First-principles data

We ran HSE06 hybrid DFT on K2N2Cl (C2/m) and found that its cell volume V (10 atoms) is 242.7 Å³ and its volume per atom is 24.27 Å³.
When RuLiGa2 (Fm-3m) is calculated with MS2, the cell volume V is 215.3 Å³ and the number of atoms in the cell is 16.